{"compound": "AsK₃Nb₂Se₁₁", "space_group": "No. 9", "system": "using the r2SCAN-rVV10 relaxed structure", "method": "HSE06 with spin-orbit coupling", "calculated least direct gap [eV]": 1.96}
{"compound": "Al₄AsP₃", "space_group": "No. 115", "method": "PBEsol", "elastic constant C13 [GPa]": 63.26, "elastic constant C33 [GPa]": 122.1, "elastic constant C44 [GPa]": 56.79, "Poisson's ratio (Hill average)": 0.276, "Vickers hardness (empirical estimate) [GPa]": 6.621, "longitudinal speed of sound in a polycrystal [km/s]": 7.225}
{"compound": "BrCa₂H₃", "space_group": "No. 164", "system": "evaluated at temperature T = 300 K", "method": "r2SCAN", "cubic forces at classical thermal displacements percent of harmonic": 18}
{"compound": "VSi2", "space_group": "Pnma", "measured": "VSi2 (P6222): formation enthalpy -122 kJ/mol (298 K, Knudsen effusion mass spectrometry)", "method": "MS0", "energy of formation [eV/atom]": -0.13}
{"compound": "CuPt2F12", "space_group": "P-1", "system": "(001) surface, ending in F over F, F and Pt", "method": "r²SCAN+rVV10", "remark": "The work function lies outside the usual range, so it may be wrong", "moment within spheres of topmost atoms (Cu) [μB]": 0.99}
{"compound": "Na4SrGe2Se6", "space_group": "C2", "method": "r²SCAN+rVV10", "hole mass (at 6° from c) [m_e]": 1.8, "hole mass (along b) [m_e]": 5.6, "hole mass (at 6° from the normal to the bc plane) [m_e]": 9.0}
{"compound": "AuPt₂Si₄", "space_group": "No. 166", "method": "r2SCAN", "states at the Fermi level per eV per atom of its element (Pt 5d)": 0.13, "states at the Fermi level per eV per atom of its element (Au 5d)": 0.11, "states at the Fermi level per eV per atom of its element (Si 3p)": 0.22}
{"compound": "AlCu₂Fe", "space_group": "No. 123", "method": "r2SCAN", "permittivity at 633 nm (ε1)": -14, "permittivity at 633 nm (ε2)": 31}
{"compound": "AuCa₄Cu", "space_group": "No. 15", "method": "r2SCAN", "absorption of a small sphere in water (400 to 700 nm) [μm²/μm³]": 55, "absorption of a small sphere in water (700 to 1350 nm) [μm²/μm³]": 6.0}
{"compound": "BiOAt", "space_group": "P4/nmm", "method": "r²SCAN+rVV10", "distance to the next valence band [eV]": 0.00}
{"compound": "cubic Si (100) on top of hexagonal MgTe (11-20)", "method": "r²SCAN+rVV10 with HSE06 band edges", "valence offset (film less substrate) [eV]": 1.37, "conduction offset (film less substrate) [eV]": -0.63}
{"compound": "Ga₂Mn₂Sn(10-10) slab", "space_group": "No. 164", "system": "11.3 Å thick film", "method": "PBEsol+DMFT", "largest lasting moment of a d shell in the paramagnet [μB]": 3.688, "largest instantaneous moment of a d shell [μB]": 3.791}
{"compound": "Cd2GeTeSe3", "space_group": "P1", "method": "r²SCAN+rVV10", "density [g/cm³]": 5.58, "energy above competing phases [meV/atom]": 10, "cohesive energy [eV/atom]": 2.95}
{"compound": "LuMnO₃", "space_group": "No. 62", "method": "r²SCAN+U", "rms displacement at 298 K (Lu, a) [Å]": 0.062, "rms displacement at 298 K (Lu, b) [Å]": 0.073, "rms displacement at 298 K (Lu, c) [Å]": 0.068, "rms displacement at 298 K (Mn, a) [Å]": 0.068, "rms displacement at 298 K (Mn, b) [Å]": 0.060, "rms displacement at 298 K (Mn, c) [Å]": 0.060}
{"compound": "Hg₂(H₄TeO₆)(H₆TeO₆)·2H₂O", "space_group": "No. 2", "method": "r²SCAN+rVV10", "elastic constant (C24) [GPa]": 1.0, "elastic constant (C25) [GPa]": -1.7, "elastic constant (C26) [GPa]": -6.5, "elastic constant (C34) [GPa]": -0.1, "elastic constant (C35) [GPa]": 5.7, "elastic constant (C36) [GPa]": -8.8}
{"compound": "Na₂Y(CO₃)₂(OH)", "space_group": "No. 15", "method": "r²SCAN+rVV10", "mean Bader basin volume (Na) [Å³]": 8.7, "mean Bader basin volume (Y) [Å³]": 11.9, "mean Bader basin volume (H) [Å³]": 2.2, "mean Bader basin volume (C) [Å³]": 3.2, "mean Bader basin volume (O) [Å³]": 15.5}